Q: What does r2SCAN give for MoCo<sub>2</sub>Rh in Ama2?
A: The bulk resistivity times mean free path along the axis where the product is largest is 25.1 ×10⁻¹⁶ Ω m².

Q: What does r2SCAN give for SrPt<sub>4</sub>B in P6/mmm?
A: The bulk resistivity times mean free path along the axis where the product is largest is 20.3 ×10⁻¹⁶ Ω m².

Q: What does r2SCAN give for Pd<sub>8</sub>AsS<sub>2</sub> in C2/m?
A: The bulk resistivity times mean free path along the axis where the product is largest is 30.7 ×10⁻¹⁶ Ω m².

Task: estimate the r2SCAN result for ordered Ba<sub>0.75</sub>Sr<sub>0.25</sub>Mg<sub>2</sub> in P3m1.
Answer: bulk resistivity times mean free path along the axis where the product is largest 63.1 ×10⁻¹⁶ Ω m²